First-principles data

According to r²SCAN+rVV10, yttrium zirconium iridium oxide (YZrIrO6) (Pca21) has a crystal density of 7.29 g cm⁻³, a formation energy with respect to competing phases of 49 meV/atom and a cohesive energy (E_coh) of 6.56 eV atom⁻¹.